First-principles data

Ru2PdNiSiGe3 in Cm | PET-OMat-S (machine-learned potential) | unit cell volume: 472.0 Å³ | number of formula units Z: 4 | volume per atom: 14.75 Å³
TaRuCo2 in P4/mmm | PBE | unit cell volume: 51.93 Å³ | number of atoms in the cell: 4
B2O7Po2 in C2/m | PBEsol | unit cell volume: 248.6 Å³ | number of formula units Z: 2
BaSrRhCu in R3m | r2SCAN+rVV10 | unit cell volume (hexagonal axes): 388.2 Å³ | number of formula units Z: 3 | volume per atom: 32.35 Å³
BSc3Sn in Pm-3m | PBEsol | unit cell volume: 97.62 Å³ | number of formula units Z: 1
Cr2N6Sr5 in C2/c | r2SCAN | unit cell volume (Z = 4): 885.6 Å³
AlInO3 in P2_1/m | LDA | unit cell volume: 121.8 Å³ | number of formula units Z: 2
CuLaO3 in P2_1/c | PBEsol | unit cell volume (20 atoms): 294.6 Å³
Co2Cu2In3Sb3 in P3m1 | HSEsol | unit cell volume: 186.4 Å³ | number of formula units Z: 1
Ti3W in Cmmm | PBEsol | unit cell volume (Z = 2): 129.4 Å³
B1 zirconium mononitride | r2SCAN+D4 | unit cell volume: 95.84 Å³ | number of atoms in the cell: 8
CaCdCu in P4/nmm | MACE-MPA-0 (machine-learned potential) | unit cell volume (6 atoms): 140.9 Å³
I2Pb2S2Sn in C2/m | r2SCAN+SOC | unit cell volume: 486.3 Å³ | number of formula units Z: 2 | volume per atom: 34.74 Å³
MgRh2V in P4/mmm | r2SCAN | unit cell volume: 57.10 Å³ | number of formula units Z: 1
IrO5V2 in P4/mmm | r2SCAN+U | unit cell volume (8 atoms): 88.00 Å³
CsKNaSb in P-3m1 | r2SCAN | unit cell volume: 334.1 Å³ | number of atoms in the cell: 8